ScAu2Si2 (I4/mmm)
functional: HSE06
lowest zone-center optical phonon frequency (negative if imaginary): 33.30 1/cm

YAlP2 (P3m1, #156)
functional: PBEsol
lowest zone-center optical phonon frequency (negative if imaginary): 51.71 1/cm
average ε∞: 8.970
direction-averaged n(0): 2.995

TiPt2Ga (P63/mmc, #194)
functional: HSEsol
lowest zone-center optical phonon frequency (negative if imaginary): 45.75 1/cm

LaPtGe2Al (I4mm)
functional: SevenNet-l3i5 (machine-learned potential)
lowest zone-center optical phonon frequency (negative if imaginary): 55.97 1/cm